{"formula": "CsTlSnBr6", "sg": "F-43m", "case": "element: Tl", "xc": "a learned potential, harmonic, at constant volume, on a structure that the potential relaxed and DFT didn't", "constant-volume heat capacity CV at 298 K (MLIP, harmonic approximation) [J/(mol K)]": 218.7}
{"formula": "hexagonal Zr6MoSb2", "sg": "P-62m", "xc": "a learned potential, harmonic, at constant volume, on a structure that the potential relaxed and DFT didn't", "constant-volume heat capacity CV at 298 K (MLIP, harmonic approximation) [J/(mol K)]": 215.1}
{"formula": "CuAs2Cl", "sg": "R3m", "xc": "a learned potential, harmonic, at constant volume, on a structure that the potential relaxed and DFT didn't", "constant-volume heat capacity CV at 298 K (MLIP, harmonic approximation) [J/(mol K)]": 93.6}
{"formula": "cubic Y3Cu3Sb4", "sg": "I-43d", "case": "element: Sb", "xc": "a learned potential, harmonic, at constant volume, on a structure that the potential relaxed and DFT didn't", "constant-volume heat capacity CV at 298 K (MLIP, harmonic approximation) [J/(mol K)]": 239}
{"formula": "orthorhombic Re2O5", "sg": "Cmmm", "xc": "a learned potential, harmonic, at constant volume, on a structure that the potential relaxed and DFT didn't", "constant-volume heat capacity CV at 298 K (MLIP, harmonic approximation) [J/(mol K)]": 123.9}
{"formula": "rhombohedral MgB2N2", "sg": "R-3m", "xc": "a learned potential, harmonic, at constant volume, on a structure that the potential relaxed and DFT didn't", "constant-volume heat capacity CV at 298 K (MLIP, harmonic approximation) [J/(mol K)]": 62.0}
{"formula": "orthorhombic Gd2OsIrH4", "sg": "Amm2", "case": "element: H", "xc": "a learned potential, harmonic, at constant volume, on a structure that the potential relaxed and DFT didn't", "constant-volume heat capacity CV at 298 K (MLIP, harmonic approximation) [J/(mol K)]": 115.2}
{"formula": "Co2IBr5", "sg": "P41212", "xc": "a learned potential, harmonic, at constant volume, on a structure that the potential relaxed and DFT didn't", "constant-volume heat capacity CV at 298 K (MLIP, harmonic approximation) [J/(mol K)]": 187.2}
{"formula": "tetragonal LiTaH4", "sg": "I4_1/amd", "case": "element: H", "xc": "PET-MAD, harmonic, at constant volume, on a structure that the potential relaxed and DFT didn't", "constant-volume heat capacity CV at 298 K (MLIP, harmonic approximation) [J/(mol K)]": 54.6}
{"formula": "tetragonal Ta2NiH2", "sg": "I4cm", "case": "element: H", "xc": "a learned potential, harmonic, at constant volume, on a structure that the potential relaxed and DFT didn't", "constant-volume heat capacity CV at 298 K (MLIP, harmonic approximation) [J/(mol K)]": 76.5}
{"formula": "L10 PdHg", "xc": "a learned potential, harmonic, at constant volume, on a structure that the potential relaxed and DFT didn't", "constant-volume heat capacity CV at 298 K (MLIP, harmonic approximation) [J/(mol K)]": 48.6}
{"formula": "CaAl2P2", "sg": "P63/mmc", "xc": "a learned potential, harmonic, at constant volume, on a structure that the potential relaxed and DFT didn't", "constant-volume heat capacity CV at 298 K (MLIP, harmonic approximation) [J/(mol K)]": 108.0}
{"formula": "CaMg2In", "sg": "Fm-3m", "xc": "PET-OMat, harmonic, at constant volume, on a structure that the potential relaxed and DFT didn't", "constant-volume heat capacity CV at 298 K (MLIP, harmonic approximation) [J/(mol K)]": 95.6}
{"formula": "cubic LiCaP", "sg": "F-43m", "xc": "a learned potential, harmonic, at constant volume, on a structure that the potential relaxed and DFT didn't", "constant-volume heat capacity CV at 298 K (MLIP, harmonic approximation) [J/(mol K)]": 66.9}
{"formula": "orthorhombic MgIrGe", "sg": "Pnma", "case": "element: Ge", "xc": "a learned potential, harmonic, at constant volume, on a structure that the potential relaxed and DFT didn't", "constant-volume heat capacity CV at 298 K (MLIP, harmonic approximation) [J/(mol K)]": 69.6}
{"formula": "triclinic LiSb5S8", "sg": "P-1", "xc": "a learned potential, harmonic, at constant volume, on a structure that the potential relaxed and DFT didn't", "constant-volume heat capacity CV at 298 K (MLIP, harmonic approximation) [J/(mol K)]": 322}
{"formula": "monoclinic ordered Rb0.8K1.2TlCl3", "sg": "C2/m", "xc": "a learned potential, harmonic, at constant volume, on a structure that the potential relaxed and DFT didn't", "constant-volume heat capacity CV at 298 K (MLIP, harmonic approximation) [J/(mol K)]": 146.4}
{"formula": "chalcopyrite CdSnP2", "sg": "I-42d", "xc": "PET-MAD, harmonic, at constant volume, on a structure that the potential relaxed and DFT didn't", "constant-volume heat capacity CV at 298 K (MLIP, harmonic approximation) [J/(mol K)]": 91.2}
{"formula": "triclinic LiCa4B3O9", "sg": "P1", "xc": "a learned potential, harmonic, at constant volume, on a structure that the potential relaxed and DFT didn't", "constant-volume heat capacity CV at 298 K (MLIP, harmonic approximation) [J/(mol K)]": 284}
{"formula": "cubic GdRuH3", "sg": "Pm-3m", "case": "element: H", "xc": "a learned potential, harmonic, at constant volume, on a structure that the potential relaxed and DFT didn't", "constant-volume heat capacity CV at 298 K (MLIP, harmonic approximation) [J/(mol K)]": 73.0}
{"formula": "tetragonal K2Hg6S7", "sg": "P-42_1m", "case": "element: K", "xc": "a learned potential, harmonic, at constant volume, on a structure that the potential relaxed and DFT didn't", "constant-volume heat capacity CV at 298 K (MLIP, harmonic approximation) [J/(mol K)]": 352}
{"formula": "hexagonal KYPd2P2", "sg": "P6_3/mmc", "xc": "a learned potential, harmonic, at constant volume, on a structure that the potential relaxed and DFT didn't", "constant-volume heat capacity CV at 298 K (MLIP, harmonic approximation) [J/(mol K)]": 139.8}
{"formula": "hexagonal GdCrH9", "sg": "P-6m2", "case": "element: H", "xc": "a learned potential, harmonic, at constant volume, on a structure that the potential relaxed and DFT didn't", "constant-volume heat capacity CV at 298 K (MLIP, harmonic approximation) [J/(mol K)]": 103}
{"formula": "cubic ordered K1.5Na1.5AlF6", "sg": "Ia-3d", "xc": "a learned potential, harmonic, at constant volume, on a structure that the potential relaxed and DFT didn't", "constant-volume heat capacity CV at 298 K (MLIP, harmonic approximation) [J/(mol K)]": 209}